First-principles data

PBEsol predicts that Sr2NbO4 [I4/mmm, no. 139] (wavelength: 633, thickness: 10) has an a* of 3, a yellowness (b*) of -6, a C*ab of 7, a flat-surface solar absorptance of 66 %, a visible light transmission (VLT) at 10 nm film thickness of 92 % and a width of the energy window where the principal components of Re ε differ in sign of 0.53 eV.
r²SCAN predicts that Ga8Sn2O15 [C2/c, no. 15] (wavelength: 633, thickness: 10) has an a* of 44, a yellowness (b*) of 8, a C*ab of 45, a flat-surface solar absorptance of 78 %, a visible light transmission (VLT) at 10 nm film thickness of 89 % and a width of the energy window where the principal components of Re ε differ in sign of 0.35 eV.